A neutral missing titanium atom (v_Ti) (site 1 of 2) in NbTi2N3 (P-1) (supercell size: 24 atoms, reference: pure elements) was studied in r²SCAN (remark: doubtful: it includes the strain energy of another functional's geometry), where its defect formation energy equals 2.67 eV.
A neutral missing nitrogen atom (v_N) (site 3 of 3) in ordered Sc0.6In0.4N (R-3m) (supercell size: 30 atoms, reference: pure elements) was studied in PET-OMat-S (machine-learned potential), where its defect formation energy equals 3.95 eV.
Neutral antisite aluminum on the scandium sublattice (Al_Sc) in scandium aluminate (ScAlO3) (R3c) (supercell size: 40 atoms, reference: pure elements) was studied in PBE (remark: doubtful: it includes the strain energy of another functional's geometry), where its defect formation energy equals 1.61 eV.
A neutral S vacancy (next to 4 Zn) in MgZn2S3 (R3m) (24-atom cell, from the pure elements) was studied in PBEsol, where its defect formation energy equals 3.76 eV.
A neutral Se vacancy (6-fold site) in Sb2SeTe2 (P1) (30-atom cell, from the pure elements) was studied in MACE-MPA-0+D3(BJ) (machine-learned potential), where its defect formation energy equals 1.74 eV.
Within LDA, a neutral W-on-Mo antisite in TaW2MoN4 (P3m1) (32-atom cell, from the pure elements) (remark: doubtful: it includes the strain energy of another functional's geometry) is found to have a defect formation energy of 0.20 eV.
Within PBE+D3(BJ), a neutral missing nitrogen atom (v_N) (site 2 of 2) in phenacite-type germanium nitride (28-atom simulation cell, N-rich chemical potentials) (remark: doubtful: it includes the strain energy of another functional's geometry) is found to have a defect formation energy of 2.80 eV.
Within PBE, a neutral Si vacancy (next to 2 Ge and 2 Si) in Ge2Si (C2/m) (36-atom cell, Si-rich) is found to have a defect formation energy of 2.32 eV.
Within LDA, a neutral interstitial hydrogen atom (H_i) in ordered Sn0.25Si0.75O2 (Cmmm) (supercell size: 24 atoms, reference: pure elements) (remark: doubtful: it includes the strain energy of another functional's geometry) is found to have a defect formation energy of 2.26 eV.
Neutral antisite antimony on the aluminum sublattice (Sb_Al) (site 3 of 5) in Al5Ga2As5Sb2 (R3m) (supercell size: 42 atoms, reference: pure elements) was studied in PBE+D3(BJ) (remark: doubtful: it includes the strain energy of another functional's geometry), where its defect formation energy equals 2.42 eV.
Neutral antisite selenium on the tungsten sublattice (Se_W) in WSeTe (P-3m1) (supercell size: 24 atoms, reference: pure elements) was studied in rev-vdW-DF2, where its defect formation energy equals 3.37 eV.
Within PBEsol, neutral antisite arsenic on the aluminum sublattice (As_Al) (site 3 of 5) in Al5GaAs4Sb2 (P1) (supercell size: 24 atoms, reference: pure elements) is found to have a defect formation energy of 2.00 eV.
A neutral missing boron atom (v_B) in AlBNP (P-6m2) (48-atom supercell, +1.5% in-plane biaxial strain, (0001)-oriented in the ordered crystal's frame, pure-element reservoirs) was studied in MACE-MPA-0 (machine-learned potential) (remark: doubtful: it includes the strain energy of another functional's geometry), where its defect formation energy equals 1.06 eV.
Within vdW-DF-cx, a neutral missing copper atom (v_Cu) (site 6 of 6) in Cu6SeS5 (P3m1) (supercell size: 36 atoms, reference: pure elements) (remark: doubtful: it includes the strain energy of another functional's geometry) is found to have a defect formation energy of 0.98 eV.
A neutral interstitial hydrogen atom (H_i) in ordered Ge0.4Si0.6 (R-3m) (30-atom simulation cell, Si-rich chemical potentials) was studied in rSCAN (remark: doubtful: it includes the strain energy of another functional's geometry), where its defect formation energy equals 1.57 eV.
Within MACE-MPA-0 (machine-learned potential), neutral antisite selenium on the arsenic sublattice (Se_As) (6-fold site) in a sheet of arsenic triselenide (As2Se3) (30-atom simulation cell, Se-rich chemical potentials) is found to have a defect formation energy of 0.71 eV.
Within PET-OMat-S (machine-learned potential), a neutral interstitial boron atom (B_i) in delta3-molybdenum mononitride (32-atom simulation cell, Mo-rich chemical potentials) is found to have a defect formation energy of 3.39 eV.
Within SevenNet-l3i5 (machine-learned potential), neutral antisite silicon on the platinum sublattice (Si_Pt) in orthorhombic platinum silicide (32-atom simulation cell, Pt-rich chemical potentials) is found to have a defect formation energy of 3.39 eV.
Within PBEsol, a neutral interstitial copper atom (Cu_i) in half-Heusler PdScSb (supercell size: 24 atoms, reference: pure elements) is found to have a defect formation energy of 1.17 eV.
A neutral carbon self-interstitial (C_i) in 15R-silicon carbide (40-atom simulation cell, C-rich chemical potentials) was studied in PBEsol, where its defect formation energy equals 6.60 eV.
Within PET-OMat-S (machine-learned potential), a neutral missing palladium atom (v_Pd) in PdPtSi2 (P21/m) (supercell size: 32 atoms, reference: pure elements) is found to have a defect formation energy of 1.75 eV.
Within SevenNet-l3i5 (machine-learned potential), a neutral missing niobium atom (v_Nb) in ordered LiTa0.5Nb0.5O3 (R3) (supercell size: 40 atoms, reference: pure elements) is found to have a defect formation energy of 16.37 eV.
Neutral antisite aluminum on the arsenic sublattice (Al_As) in ordered AlAs0.5P0.5 (P-4m2) (supercell size: 32 atoms, reference: pure elements) was studied in LAK (remark: doubtful: it includes the strain energy of another functional's geometry), where its defect formation energy equals 4.15 eV.
Within PBEsol, a neutral Ti vacancy in ZrTi3N4 (Pm-3m) (32-atom cell, from the pure elements) is found to have a defect formation energy of 3.58 eV.
A neutral missing barium atom (v_Ba) in Ti3SrBa2O9 (Pmm2) (supercell size: 30 atoms, reference: pure elements) was studied in PBE (remark: doubtful), where its defect formation energy equals 8.45 eV.
A neutral missing molybdenum atom (v_Mo) in ordered W0.5Mo0.5S0.5Se1.5 (P3m1) (-2% biaxial (0001) strain, 24-atom supercell, elemental reference states) was studied in PBE+D3(BJ), where its defect formation energy equals 4.98 eV.
A neutral Pb interstitial in MgPb3Se4 (R-3m) (32-atom cell, from the pure elements) was studied in SevenNet-l3i5 (machine-learned potential), where its defect formation energy equals 2.54 eV.
A neutral missing oxygen atom (v_O) (site 1 of 2) in ordered ScIn0.5Al0.5O3 (R3) (supercell size: 40 atoms, reference: pure elements) was studied in PBEsol, where its defect formation energy equals 5.61 eV.
A neutral missing niobium atom (v_Nb) in Ru6MoNb (P4/mmm) (+2% biaxial (001) strain, 32-atom supercell, elemental reference states) was studied in LAK (remark: doubtful: it includes the strain energy of another functional's geometry), where its defect formation energy equals 3.78 eV.
Within PET-OMAD-S (machine-learned potential), a neutral missing ruthenium atom (v_Ru) (site 1 of 2) in Ru3NbO8 (Cmmm) (supercell size: 24 atoms, reference: pure elements) is found to have a defect formation energy of 2.79 eV.
Within PBEsol, a neutral O interstitial in Sn3GeO8 (Immm) (24-atom cell, from the pure elements) is found to have a defect formation energy of 2.20 eV.
Within PBE+D3(BJ), neutral antisite niobium on the tungsten sublattice (Nb_W) in WNbS4 (P-6m2) (supercell size: 24 atoms, reference: pure elements) is found to have a defect formation energy of -0.72 eV.